NdYBr5 (P2_1/m, monoclinic); r²SCAN+rVV10 shifted to the HSE06 gap; long-wavelength refractive index 2.36; electronic part of the relative permittivity (εel) 5.59; 589 nm refractive index 2.10; birefringence Δn at long wavelengths 0.354; 589 nm birefringence 0.432; E_onset (direct absorption, α = 1/μm) 1.08 eV
KTeOF3 (P2_1, monoclinic); r²SCAN shifted to the HSE06 gap; long-wavelength refractive index 1.56; electronic part of the relative permittivity (εel) 2.42; 589 nm refractive index 1.58; birefringence Δn at long wavelengths 0.060; 589 nm birefringence 0.065; Abbe number 41
LiBaCeTe3 (Cmcm, orthorhombic); r²SCAN+rVV10 shifted to the HSE06 gap; long-wavelength refractive index 2.44; electronic part of the relative permittivity (εel) 5.96; 589 nm refractive index 2.61; birefringence Δn at long wavelengths 0.068; 589 nm birefringence 0.093; E_onset (direct absorption, α = 1/μm) 3.10 eV
Cu2Mg11O13 (C2/m, monoclinic); r²SCAN shifted to the HSE06 gap; long-wavelength refractive index 1.80; electronic part of the relative permittivity (εel) 3.25; 589 nm refractive index 1.85; birefringence Δn at long wavelengths 0.259; 589 nm birefringence 0.342; Abbe number 19
YAcCr2O8 (F222, orthorhombic); r²SCAN+U shifted to the HSE06 gap; long-wavelength refractive index 2.09; electronic part of the relative permittivity (εel) 4.36; 589 nm refractive index 2.32; birefringence Δn at long wavelengths 0.150; 589 nm birefringence 0.187; E_onset (direct absorption, α = 1/μm) 2.30 eV
Ni(NO3)2·2H2O (P2_1/c, monoclinic); r²SCAN+U+rVV10 shifted to the HSE06 gap; long-wavelength refractive index 1.67; electronic part of the relative permittivity (εel) 2.78; 589 nm refractive index 1.69; birefringence Δn at long wavelengths 0.211; 589 nm birefringence 0.225; Abbe number 40
C16H14O6 (Pba2); r²SCAN+rVV10 shifted to the HSE06 gap; long-wavelength refractive index 1.89; electronic part of the relative permittivity (εel) 3.58; 589 nm refractive index 2.00; birefringence Δn at long wavelengths 0.370; 589 nm birefringence 0.467; Abbe number 9.1
Rb2In2As2O (C2/m, monoclinic); r²SCAN+rVV10 shifted to the HSE06 gap; long-wavelength refractive index 2.62; electronic part of the relative permittivity (εel) 6.84; 589 nm refractive index 3.03; birefringence Δn at long wavelengths 0.440; 589 nm birefringence 0.729; E_onset (direct absorption, α = 1/μm) 1.64 eV
BaYbI4 (P2/m); r²SCAN shifted to the HSE06 gap with spin–orbit coupling; long-wavelength refractive index 1.88; electronic part of the relative permittivity (εel) 3.54; 589 nm refractive index 2.01; birefringence Δn at long wavelengths 0.098; 589 nm birefringence 0.199; E_onset (direct absorption, α = 1/μm) 2.30 eV
SrLaAgTe2Se (Cmcm, orthorhombic); r²SCAN+rVV10 shifted to the HSE06 gap; long-wavelength refractive index 2.77; electronic part of the relative permittivity (εel) 7.70; 589 nm refractive index 3.22; birefringence Δn at long wavelengths 0.085; 589 nm birefringence 0.276; E_onset (direct absorption, α = 1/μm) 2.13 eV
Tl2Zr(BO3)2 (R-3m, rhombohedral); r²SCAN+rVV10 shifted to the HSE06 gap; long-wavelength refractive index 2.07; electronic part of the relative permittivity (εel) 4.28; 589 nm refractive index 2.13; birefringence Δn at long wavelengths 0.116; 589 nm birefringence 0.129; Abbe number 24
cadmium tetrabromoaluminate (CdAl2Br8) (C2/m, monoclinic); r²SCAN+rVV10 shifted to the HSE06 gap; long-wavelength refractive index 1.83; electronic part of the relative permittivity (εel) 3.33; 589 nm refractive index 1.86; birefringence Δn at long wavelengths 0.052; 589 nm birefringence 0.057; Abbe number 31
ZnMn4O8 (R-3m, rhombohedral); r²SCAN+U shifted to the HSE06 gap; long-wavelength refractive index 2.38; electronic part of the relative permittivity (εel) 5.65; 589 nm refractive index 2.65; birefringence Δn at long wavelengths 0.352; 589 nm birefringence 0.729; E_onset (direct absorption, α = 1/μm) 1.77 eV
Ca2CoIrO6 (P2_1/c, monoclinic); r²SCAN+U shifted to the HSE06 gap; long-wavelength refractive index 2.86; electronic part of the relative permittivity (εel) 8.16; 589 nm refractive index 2.48; birefringence Δn at long wavelengths 0.158; 589 nm birefringence 0.159; E_onset (direct absorption, α = 1/μm) 1.53 eV
Ra2CeTaO6 (C2/m); r²SCAN+U shifted to the HSE06 gap; long-wavelength refractive index 2.00; electronic part of the relative permittivity (εel) 4.00; 589 nm refractive index 2.04; birefringence Δn at long wavelengths 0.004; 589 nm birefringence 0.004; E_onset (direct absorption, α = 1/μm) 4.54 eV
RhSeF (C2/m); r²SCAN+rVV10 shifted to the HSE06 gap; long-wavelength refractive index 2.89; electronic part of the relative permittivity (εel) 8.34; 589 nm refractive index 3.38; birefringence Δn at long wavelengths 0.613; 589 nm birefringence 0.965; E_onset (direct absorption, α = 1/μm) 2.06 eV
BaPtS3 (P6_3/mmc, hexagonal); r²SCAN shifted to the HSE06 gap; long-wavelength refractive index 2.87; electronic part of the relative permittivity (εel) 8.25; 589 nm refractive index 3.48; birefringence Δn at long wavelengths 0.230; 589 nm birefringence 0.344; E_onset (direct absorption, α = 1/μm) 2.20 eV
C10H12CdN2O8S2 (P2_1/c, monoclinic); r²SCAN+rVV10 shifted to the HSE06 gap; long-wavelength refractive index 1.71; electronic part of the relative permittivity (εel) 2.92; 589 nm refractive index 1.74; birefringence Δn at long wavelengths 0.243; 589 nm birefringence 0.269; Abbe number 34
Y-114 (BaYCo4O7) (Cc, monoclinic); r²SCAN+U shifted to the HSE06 gap; long-wavelength refractive index 2.06; electronic part of the relative permittivity (εel) 4.24; 589 nm refractive index 2.17; birefringence Δn at long wavelengths 0.042; 589 nm birefringence 0.171; E_onset (direct absorption, α = 1/μm) 1.92 eV
K6OSe2 (P-3m1, trigonal); r²SCAN+rVV10 shifted to the HSE06 gap; long-wavelength refractive index 1.86; electronic part of the relative permittivity (εel) 3.46; 589 nm refractive index 1.94; birefringence Δn at long wavelengths 0.019; 589 nm birefringence 0.027; Abbe number 12
CsCrUO6 (P2_1/c, monoclinic); r²SCAN+U shifted to the HSE06 gap; long-wavelength refractive index 1.93; electronic part of the relative permittivity (εel) 3.73; 589 nm refractive index 1.99; birefringence Δn at long wavelengths 0.102; 589 nm birefringence 0.089; Abbe number 21
Li3Cu3MnO8 (R-3m); r²SCAN shifted to the HSE06 gap; long-wavelength refractive index 2.49; electronic part of the relative permittivity (εel) 6.19; 589 nm refractive index 2.76; birefringence Δn at long wavelengths 0.337; 589 nm birefringence 0.440; E_onset (direct absorption, α = 1/μm) 2.80 eV
Sr2(OH)2BrCl (P3m1, trigonal); r²SCAN shifted to the HSE06 gap; long-wavelength refractive index 1.67; electronic part of the relative permittivity (εel) 2.80; 589 nm refractive index 1.69; birefringence Δn at long wavelengths 0.003; 589 nm birefringence 0.001; Abbe number 46
CoSCl (C2/m, monoclinic); r²SCAN+rVV10 shifted to the HSE06 gap; long-wavelength refractive index 2.71; electronic part of the relative permittivity (εel) 7.37; 589 nm refractive index 3.01; birefringence Δn at long wavelengths 0.499; 589 nm birefringence 0.638; E_onset (direct absorption, α = 1/μm) 2.70 eV
Ag2IrF6 (P4_2/mnm, tetragonal); r²SCAN shifted to the HSE06 gap; long-wavelength refractive index 1.76; electronic part of the relative permittivity (εel) 3.11; 589 nm refractive index 1.83; birefringence Δn at long wavelengths 0.013; 589 nm birefringence 0.006; E_onset (direct absorption, α = 1/μm) 1.91 eV
K2TeSe2 (Cmc2_1, orthorhombic); r²SCAN+rVV10 shifted to the HSE06 gap; long-wavelength refractive index 2.76; electronic part of the relative permittivity (εel) 7.59; 589 nm refractive index 3.24; birefringence Δn at long wavelengths 1.092; 589 nm birefringence 1.686; E_onset (direct absorption, α = 1/μm) 1.47 eV
C7H12N4O3S (P2_1, monoclinic); r²SCAN+rVV10 shifted to the HSE06 gap; long-wavelength refractive index 1.75; electronic part of the relative permittivity (εel) 3.06; 589 nm refractive index 1.79; birefringence Δn at long wavelengths 0.200; 589 nm birefringence 0.244; Abbe number 23
boric oxide (B2O3) (C2/m, monoclinic); r²SCAN+rVV10 shifted to the HSE06 gap; long-wavelength refractive index 1.60; electronic part of the relative permittivity (εel) 2.57; 589 nm refractive index 1.62; birefringence Δn at long wavelengths 0.138; 589 nm birefringence 0.144; Abbe number 81 [lab value: B2O3 (amorphous, vitreous): refractive index 1.463 (287.6 K); B2O3 (hexagonal, P3121): size of the birefringence 0.033]
KCoHfSe3 (P2_1/m, monoclinic); r²SCAN shifted to the HSE06 gap; long-wavelength refractive index 2.75; electronic part of the relative permittivity (εel) 7.57; 589 nm refractive index 2.99; birefringence Δn at long wavelengths 0.556; 589 nm birefringence 0.643; E_onset (direct absorption, α = 1/μm) 1.27 eV
Tl2HfI5Br (I4mm, tetragonal); r²SCAN+rVV10 shifted to the HSE06 gap; long-wavelength refractive index 2.29; electronic part of the relative permittivity (εel) 5.24; 589 nm refractive index 2.46; birefringence Δn at long wavelengths 0.011; 589 nm birefringence 0.009; E_onset (direct absorption, α = 1/μm) 2.91 eV
C16H16NOP (P2_1, monoclinic); r²SCAN+rVV10 shifted to the HSE06 gap; long-wavelength refractive index 1.83; electronic part of the relative permittivity (εel) 3.33; 589 nm refractive index 1.89; birefringence Δn at long wavelengths 0.197; 589 nm birefringence 0.228; Abbe number 17
K2UO2S2 (C2/m, monoclinic); r²SCAN shifted to the HSE06 gap; long-wavelength refractive index 2.07; electronic part of the relative permittivity (εel) 4.27; 589 nm refractive index 2.24; birefringence Δn at long wavelengths 0.349; 589 nm birefringence 0.580; E_onset (direct absorption, α = 1/μm) 2.71 eV